Computed values

HSE predicts that an interstitial F atom complexed with an interstitial H atom in GaInO₄Zn (space group #10) (ordered arrangement of the alloy atoms) (remark: F_i–H_i(+2) is lower with its parts further apart; the host may rearrange around F_i–H_i(+2); F_i(+1) can rearrange into a lower defect; F_i can rearrange into a lower defect) has a binding energy (positive if they attract) (F_i(+1) + H_i(+1) → F_i–H_i(+2)) of 0.03 eV.

r²SCAN gives Ga4As3P (space group P-43m) a powder d of 70.5 pm/V, a largest d with pump and harmonic polarised alike of 96.4 pm/V, a refractive index of 3.305 and a Miller ratio of 0.072 pm/V. Measurements on GaAs0.75P0.25 (alloy, F-43m) find a refractive index of 3.52 (polycrystal, at 780 nm, 300 K, Se- or Te-doped, n~1e18 cm-3).

r²SCAN gives Ag₅Sr₄Zn₂ (space group #10) a reflectance (450 nm) of 61 %, a reflectance (550 nm) of 68 %, a reflectance (633 nm) of 67 % and a reflectance (650 nm) of 67 %.

r²SCAN gives ScHfSb (space group P63/mmc) (no spin) a volume of 22 Å³/atom.

mBEEF gives LiCoN (space group Pmn21) a density of states within about 0.2 eV of the Fermi level of 0.456 states/eV per atom.

r²SCAN gives GeSr(102) (space group #19) a work function of 2.6 eV.

r²SCAN predicts that Ge₂MgO₆Sr (space group #15) (300 K) has a lattice thermal conductivity of 5.2 W/(m K), an isotopically pure lattice thermal conductivity of 5.3 W/(m K), a lattice thermal conductivity in 100 nm grains of 3.5 W/(m K), a lattice thermal diffusivity of 2.1 mm²/s, an isochoric heat capacity of 2.46 MJ/(m³ K) and a heat capacity weighted anharmonic linewidth percent of frequency of 1.7.

r²SCAN gives CaLi₂Pb₂Y (space group #164) a density of states within about 0.2 eV of the Fermi level of 0.427 states/eV per atom.

r2SCAN+U gives InTiF6 (space group P-1) an isochoric specific heat at 298 K of 0.608 J/(g K).

r²SCAN gives Al₃Ge₂Hf₃Ir (space group #189) a net spin moment (with spin-orbit coupling) of 0.00 μB per formula unit.

HSE06 + spin-orbit coupling gives electrons in Cu2SnS3 (space group Cc) a highest power factor over relaxation time (300 K) of 1.2 ×10¹⁰ W/(m K² s), a highest power factor over relaxation time (600 K) of 6.0 ×10¹⁰ W/(m K² s) and a highest power factor over relaxation time (900 K) of 15 ×10¹⁰ W/(m K² s).

GGA-PBEsol gives SrB2PtO6 (space group R-3) a static dielectric constant of 9.